Computed values

Compound & Space group & Theory & Result \\
\hline
Au$_2$In & Cmc2$_1$ & r²SCAN+SOC & unit-cell volume (Z = 4) 238.7 Å³ \\
SrBi$_5$ & C2/m & DFT-PBEsol & unit-cell volume (Z = 2) 385.2 Å³ \\
SrTeBr$_6$ & C2/m & r²SCAN+rVV10 & unit-cell volume (16 atoms) 556.5 Å³ \\
Mn$_2$Zn & Cmcm & DFT (r2SCAN) & unit-cell volume 171.5 Å³; number of atoms in the cell 12 \\
W$_2$SeS$_2$Te & P1 & r²SCAN+D3(BJ) & unit-cell volume 247.2 Å³; number of formula units Z 2; volume per atom 20.60 Å³ \\
Y$_3$SbAs$_2$ & P-3m1 & r²SCAN+rVV10 & unit-cell volume (6 atoms) 156.3 Å³; volume per atom 26.05 Å³ \\
HAsO$_3$ & R-3 & PBE+D3 & unit-cell volume (hexagonal axes) 268.4 Å³; number of atoms in the cell 30 \\
PtMo2O8 & P213 & hybrid DFT (HSE06) & unit-cell volume (Z = 4) 699.2 Å³ \\
ScSbSe2 & Pm & r²SCAN+rVV10 & unit-cell volume 534.4 Å³; number of formula units Z 5; volume per atom 26.72 Å³ \\
BaNiN & Pnma & DFT (r2SCAN) & unit-cell volume 714.6 Å³; number of formula units Z 12 \\
ScAs$_3$Se$_4$Te$_2$ & Cm & PET-OMAD-S+D3(BJ) (machine-learned potential) & unit-cell volume (20 atoms) 461.6 Å³; volume per atom 23.08 Å³ \\
BaIrGa & P4/nmm & r²SCAN+rVV10 & unit-cell volume (6 atoms) 156.7 Å³ \\